InLa$_4$Mg$_3$ [R$\bar{3}$m, No. 166]
functional: r2SCAN
occupation n_5d per La atom: 2.6
occupied La 5d band centre relative to E$_F$: -1.19 eV
occupation n_4f per La atom: 0.1
occupied La 4f band centre relative to E$_F$: -0.71 eV
occupation n_5s per In atom: 1.2
occupied In 5s band centre relative to E$_F$: -5.34 eV

CoCuGaMn [F$\bar{4}$3m, No. 216]
functional: r2SCAN
occupation n_3d per Mn atom: 5.7
occupied Mn 3d band centre relative to E$_F$: -2.88 eV
occupation n_3d per Co atom: 7.8
occupied Co 3d band centre relative to E$_F$: -2.49 eV
occupation n_3d per Cu atom: 9.7
occupied Cu 3d band centre relative to E$_F$: -3.93 eV

As$_7$ClCuPS$_7$ [P2$_1$/c, No. 14]
functional: r2SCAN+rVV10
occupation n_3d per Cu atom: 9.7
occupied Cu 3d band center relative to the valence band maximum: -1.41 eV
occupation n_4s per As atom: 1.8
occupied As 4s band center relative to the valence band maximum: -9.85 eV
occupation n_4p per As atom: 3.0
occupation n_3p per P atom: 3.1

C$_{10}$H$_{12}$CuN$_4$O$_4$ [P2$_1$/c, No. 14]
functional: r2SCAN+rVV10
occupation n_2p per N atom: 3.4
occupied N 2p band center relative to the valence band maximum: -5.96 eV
occupation n_1s per H atom: 0.6
occupied H 1s band center relative to the valence band maximum: -6.62 eV

GaIr$_5$Sc$_4$ [P4/mmm, No. 123]
functional: r2SCAN
occupation n_3d per Sc atom: 1.9
occupied Sc 3d band centre relative to E$_F$: -3.16 eV
occupation n_5d per Ir atom: 8.1
occupied Ir 5d band centre relative to E$_F$: -3.27 eV
occupation n_4s per Ga atom: 1.1
occupied Ga 4s band centre relative to E$_F$: -8.25 eV

HoSe$_6$Tb$_2$Tl$_3$ [C2/m, No. 12]
functional: r2SCAN+rVV10
occupation n_6s per Tl atom: 1.9
occupied Tl 6s band center relative to the valence band maximum: -4.99 eV
occupation n_6p per Tl atom: 0.9
occupation n_5d per Tb atom: 1.8
occupation n_5d per Ho atom: 1.8
occupation n_4p per Se atom: 4.6

ZrPN3 [C2/c]
functional: r2SCAN
occupation n_4d per Zr atom: 2.0
occupied Zr 4d band center relative to the valence band maximum: -3.38 eV
occupation n_3p per P atom: 1.3
occupied P 3p band center relative to the valence band maximum: -6.08 eV
occupation n_2p per N atom: 4.3
occupied N 2p band center relative to the valence band maximum: -3.11 eV

NaO$_6$SbSr$_3$ [R$\bar{3}$c, No. 167]
functional: r2SCAN
occupation n_5s per Sb atom: 0.7
occupied Sb 5s band center relative to the valence band maximum: -6.97 eV
occupation n_5p per Sb atom: 1.1
occupied Sb 5p band center relative to the valence band maximum: -3.70 eV
occupation n_2p per O atom: 5.2
occupied O 2p band center relative to the valence band maximum: -1.45 eV